Calculated properties

Compound & Symmetry & System & Functional & Remark & Result \\
\hline
OsBa$_{2}$OF$_{6}$ & Cc & - & r2SCAN meta-GGA & - & splitting between the top valence band and the next same-spin band 0.01 eV \\
K6HF5 & C2/m & - & r2SCAN meta-GGA & - & energy offset between the first and second valence bands 2.56 eV \\
rubidium titanium chloride RbTi$_{2}$Cl$_{8}$ & P-1 & - & r2SCAN+U+rVV10 & - & magnetic polarization J 0.037 T; spin polarisation P(E$_{F}$) 100 % \\
Bi2Sn3S6 & C2/m & - & r2SCAN+rVV10 shifted to the HSE06 gap & - & n$_{∞}$ 3.92; clamped-ion dielectric permittivity ε(∞) 15.4; index of refraction at 589 nm 4.45; static electronic birefringence 0.461; birefringence Δn at 589 nm 1.001; direct absorption onset at α = 1 μm⁻¹ 0.87 eV \\
calcium nickel scandium oxide CaNiSc$_{4}$O$_{8}$ & R3m & - & r2SCAN+U & - & AFM–PM transition temperature T$_{N}$ 11 K; magnetic ordering temperature in the mean-field approximation 15 K; Weiss constant θ -15 K; energy width of the spin-wave spectrum 3.8 meV; maximum spin wave speed c$_{max}$ 2.9 km/s; magnon velocity (minimum) 1.5 km/s \\
Cu$_{2}$SiO$_{3}$ & Imm2 & - & MS1 & doubtful: it includes the strain energy of another functional's geometry & formation energy -1.3 eV atom⁻¹ \\
Dy$_{2}$O$_{2}$CN$_{2}$ & P-3m1 & temperature: 300 K & r2SCAN meta-GGA & - & κ$_{L}$ ∥ a (within one 100 nm grain) 7.7 W/m-K; κ$_{L}$ ∥ b (within one 100 nm grain) 7.7 W/m-K; c-axis κ$_{ph}$ within one 100 nm crystallite 3.9 W/m-K \\
lithium zinc scandium oxide LiZn$_{2}$ScO$_{4}$ & Aem2 & - & DFT (PBEsol) & - & average electron effective mass 0.48 m_0 \\
La2Al2Ge & Cmcm & - & r2SCAN meta-GGA & - & plasma energy 2.60 eV; √⟨v_F²⟩ 4.08 ×10⁵ m/s; ρλ 31.2 ×10⁻¹⁶ Ω m²; plasma frequency along the direction where it is lowest 1.60 eV; plasma frequency along the direction where it is highest 3.66 eV; ρλ product along the best axis 15.9 ×10⁻¹⁶ Ω m² \\
Tl$_{5}$Te$_{2}$At & I4/mcm & - & r2SCAN+rVV10 & - & occupied Te 5p band center relative to the valence band maximum -2.01 eV; At 6p orbital occupancy per atom 5.1; occupied At 6p band center relative to the valence band maximum -2.62 eV \\
NaLa2USe6 & R3 & - & r2SCAN+rVV10 & - & average electron effective mass 12.00 m_0 \\
melt-quenched amorphous O$_{66.67}$Ge$_{33.33}$ & - & germanium-site titanium (TiGe) & HSE06 hybrid DFT & this method failed its lab check; a learned potential made the glass; often metastable & standard deviation of the (0/-1) charge transition level above the VBM across sites 0.28 eV; standard deviation of the (0/-2) charge transition level above the VBM across sites 0.72 eV \\